First-principles data

HfCoPtZn in F-43m
functional: r²SCAN
Neel temperature: 489 K
mean field temperature: 647 K
magnon bandwidth: 488 meV
fastest magnon speed: 83 km/s